Computed values

rhombohedral TlRhSe2 (space group R-3m, no. 166) was studied in r2SCAN+rVV10, where its calculated density equals 8.65 g/cm^3, its energy relative to competing phases equals 32 meV atom⁻¹, its cohesive energy equals 3.86 eV per atom and its total DOS at the Fermi energy equals 0.31 per eV per atom.
orthorhombic MgNb2O4 (space group Pnnm, no. 58) was studied in DFT-PBE, where its calculated density equals 5.71 g/cm^3, its energy relative to competing phases equals -14 meV atom⁻¹ and its cohesive energy equals 6.50 eV per atom.
Within DFT-r2SCAN, K4Re2OCl10 (space group I4/mmm) is found to have a calculated density of 3.36 g/cm^3, an energy relative to competing phases of 11 meV atom⁻¹ and a cohesive energy of 3.67 eV per atom.
Within DFT-PBE, NaZnAs (space group P4/nmm) is found to have a calculated density of 4.33 g/cm^3, an energy relative to competing phases of -81 meV atom⁻¹ and a cohesive energy of 2.14 eV per atom.
Within DFT-r2SCAN, orthorhombic LuFeSi (space group Pnma, no. 62) (spin-unpolarized) is found to have a calculated density of 9.22 g/cm^3, a cohesive energy of 5.00 eV per atom and a total DOS at the Fermi energy of 1.122 per eV per atom.
orthorhombic Na4LiFeF8 (space group Cmmm, no. 65) was studied in r2SCAN+U, where its calculated density equals 2.72 g/cm^3 and its energy relative to competing phases equals 43 meV atom⁻¹.
Within r2SCAN+rVV10, NH2F7 (space group Cmm2) is found to have a calculated density of 2.30 g/cm^3 and a cohesive energy of 2.52 eV per atom.
hexagonal TiBeSi (space group P-6m2, no. 187) was studied in DFT-r2SCAN, where its calculated density equals 3.73 g/cm^3, its energy relative to competing phases equals 43 meV atom⁻¹, its cohesive energy equals 4.93 eV per atom and its total DOS at the Fermi energy equals 0.21 per eV per atom.
orthorhombic Sc2RuB6 (space group Cmmm, no. 65) was studied in DFT-PBE, where its calculated density equals 4.92 g/cm^3, its energy relative to competing phases equals 4 meV atom⁻¹, its cohesive energy equals 6.58 eV per atom and its total DOS at the Fermi energy equals 0.12 per eV per atom.
Rh3CdIn2 (space group P4/mmm) was studied in DFT-r2SCAN, where its calculated density equals 11.01 g/cm^3, its cohesive energy equals 4.14 eV per atom and its total DOS at the Fermi energy equals 0.206 per eV per atom.
orthorhombic ScTiCo2H6 (space group Amm2, no. 38) was studied in DFT-r2SCAN, where its calculated density equals 4.88 g/cm^3, its energy relative to competing phases equals 29 meV atom⁻¹, its cohesive energy equals 3.62 eV per atom and its total DOS at the Fermi energy equals 0.14 per eV per atom.
cubic NaSbTe2 (space group Fd-3m, no. 227) was studied in DFT-r2SCAN, where its calculated density equals 5.26 g/cm^3, its energy relative to competing phases equals 8 meV atom⁻¹ and its cohesive energy equals 2.57 eV per atom. In experiments on NaSbTe2 (cubic, Fm-3m), the density is 5.24 g/cm³ (calculated from lattice parameters; quenched, metastable).
KCuSe (space group P63/mmc) was studied in r2SCAN+rVV10, where its calculated density equals 4.27 g/cm^3 and its cohesive energy equals 3.39 eV per atom.
triclinic LiMoF4 (space group P-1, no. 2) was studied in DFT-r2SCAN, where its calculated density equals 4.47 g/cm^3, its energy relative to competing phases equals -12 meV atom⁻¹ and its cohesive energy equals 4.59 eV per atom.
Within DFT-r2SCAN, rhombohedral Li5TiB4 (space group R-3m, no. 166) is found to have a calculated density of 1.56 g/cm^3, an energy relative to competing phases of 15 meV atom⁻¹, a cohesive energy of 4.15 eV per atom and a total DOS at the Fermi energy of 0.22 per eV per atom.
Within DFT-r2SCAN, cubic Cs2HgMnCl6 (space group Fm-3m, no. 225) is found to have a calculated density of 4.31 g/cm^3, an energy relative to competing phases of 12 meV atom⁻¹ and a cohesive energy of 2.97 eV per atom.
Within DFT-r2SCAN, cubic TcPt3 (space group Pm-3m, no. 221) is found to have a calculated density of 18.49 g/cm^3, a cohesive energy of 5.87 eV per atom and a total DOS at the Fermi energy of 0.87 per eV per atom.
Within HSE06+D3, tetragonal MnCuP (space group P4/nmm, no. 129) is found to have a calculated density of 6.11 g/cm^3.
monoclinic Gd2BeO4 (space group P2_1/c, no. 14) was studied in DFT-r2SCAN, where its calculated density equals 8.00 g/cm^3, its energy relative to competing phases equals 45 meV atom⁻¹ and its cohesive energy equals 6.78 eV per atom.
Within DFT-r2SCAN, tetragonal HfZrW2N4 (space group I-4m2, no. 119) is found to have a calculated density of 13.18 g/cm^3, a mean nearest-neighbour distance of 2.189 Å, a cell parameter a of 4.451 Å, a lattice constant c of 8.817 Å and a W-site bond length averaged over the 6 nearest neighbours of 2.210 Å.
Within r2SCAN+rVV10, orthorhombic K3Pd3H7 (space group Pmmm, no. 47) is found to have a calculated density of 4.30 g/cm^3, an energy relative to competing phases of 42 meV atom⁻¹, a cohesive energy of 2.75 eV per atom and a total DOS at the Fermi energy of 0.10 per eV per atom.
Within DFT-r2SCAN, BaAgO2 (space group P4/mmm) is found to have a calculated density of 6.24 g/cm^3, an energy relative to competing phases of 102 meV atom⁻¹, a cohesive energy of 4.17 eV per atom and a total DOS at the Fermi energy of 0.51 per eV per atom.
tetragonal GdAg6Ge2 (space group I4/mmm, no. 139) was studied in DFT-r2SCAN, where its calculated density equals 9.34 g/cm^3, its energy relative to competing phases equals 36 meV atom⁻¹, its cohesive energy equals 3.41 eV per atom and its total DOS at the Fermi energy equals 0.33 per eV per atom.
Al2CrBO6 (space group P21) was studied in r2SCAN+U, where its calculated density equals 4.14 g/cm^3.